Computed values

DFT (r2SCAN) run on monoclinic Pd₃IrB₂ in Pm finished: density of states at the Fermi level = 0.24 per eV per atom
DFT (r2SCAN) run on rhombohedral Hf₃CoS₆ in R3̄ finished: density of states at the Fermi level = 0.31 per eV per atom
DFT (r2SCAN) run on monoclinic RuSbP in P2₁/c finished: density of states at the Fermi level = 0.52 per eV per atom
DFT (r2SCAN) run on orthorhombic Mn₂Sc₃Si₃ in Cmcm finished: density of states at the Fermi level = 0.61 per eV per atom
DFT (r2SCAN) run on MgNiCu14 in Amm2 finished: density of states at the Fermi level = 0.28 per eV per atom
DFT (r2SCAN) run on orthorhombic In₂ZnPt₃Zr₃ in Amm2 finished: density of states at the Fermi level = 0.32 per eV per atom
r2SCAN+rVV10 run on orthorhombic TaCoTe₄ in Pmn2₁ finished: density of states at the Fermi level = 0.14 per eV per atom
DFT (r2SCAN) run on ScNi7 in Fm-3m finished: density of states at the Fermi level = 1.14 per eV per atom
DFT (r2SCAN) run on orthorhombic Sc₃ON₂ in Immm finished: density of states at the Fermi level = 0.20 per eV per atom
DFT (r2SCAN) run on tetragonal PdRh₂V₂ in P4/mbm finished: density of states at the Fermi level = 0.71 per eV per atom
DFT (r2SCAN) run on Mn2AsP in Pmmn finished: density of states at the Fermi level = 0.45 per eV per atom
r2SCAN+U run on orthorhombic Ce₄SiBr₆ in Pbam finished: density of states at the Fermi level = 0.31 per eV per atom
DFT (r2SCAN) run on hexagonal Ga₂Mn₃Ho₃Si in P6̄2m finished: density of states at the Fermi level = 0.46 per eV per atom
DFT (r2SCAN) run on hexagonal Al₃Ga₂Ca₃ in P6₃/mmc finished: density of states at the Fermi level = 0.34 per eV per atom
DFT (r2SCAN) run on orthorhombic RuMoNb₃ in Cmcm finished: density of states at the Fermi level = 0.43 per eV per atom
DFT (r2SCAN) run on monoclinic Ga₄Zn₇La₃ in C2/m finished: density of states at the Fermi level = 0.27 per eV per atom
DFT (r2SCAN) run on TiMnC in P-62m finished: density of states at the Fermi level = 0.27 per eV per atom
DFT (r2SCAN) run on tetragonal Ga₇NiLa₂ in I4₁md finished: density of states at the Fermi level = 0.25 per eV per atom
DFT (r2SCAN) run on Ba2MgGa4Sn3 in P-4m2 finished: density of states at the Fermi level = 0.34 per eV per atom
DFT (r2SCAN) run on tetragonal Pt₂Mg₂Ba in I4/mmm finished: density of states at the Fermi level = 0.35 per eV per atom
DFT (r2SCAN) run on hexagonal Rh₃YSi₂ in P6/mmm finished: density of states at the Fermi level = 0.25 per eV per atom
DFT (r2SCAN) run on tetragonal Co₉Ge₄B₂ in I4̄2m finished: density of states at the Fermi level = 0.40 per eV per atom
DFT (r2SCAN) run on monoclinic Ag₄MgSc in C2/m finished: density of states at the Fermi level = 0.45 per eV per atom
DFT (r2SCAN) run on orthorhombic InPd₂Y₂ in Immm finished: density of states at the Fermi level = 0.58 per eV per atom
DFT (r2SCAN) run on orthorhombic AuBa₂GeSi₂ in Fmmm finished: density of states at the Fermi level = 0.15 per eV per atom
DFT (r2SCAN) run on HfCuAu4 in C2/m finished: density of states at the Fermi level = 0.46 per eV per atom
DFT (r2SCAN) run on tetragonal RuMnScSi₂ in I4̄m2 finished: density of states at the Fermi level = 0.31 per eV per atom
DFT (r2SCAN) run on cubic Al₄TiSc in F4̄3m finished: density of states at the Fermi level = 0.42 per eV per atom
DFT (r2SCAN) run on cubic InZnPdZr in F4̄3m finished: density of states at the Fermi level = 0.34 per eV per atom
r2SCAN+rVV10 run on cubic Ba₄S in Pm3̄m finished: density of states at the Fermi level = 1.04 per eV per atom
DFT (r2SCAN) run on tetragonal Ga₂PdIrSr in I4̄m2 finished: density of states at the Fermi level = 0.42 per eV per atom
DFT (r2SCAN) run on tetragonal Sn₃AuP₂ in I4/mmm finished: density of states at the Fermi level = 0.40 per eV per atom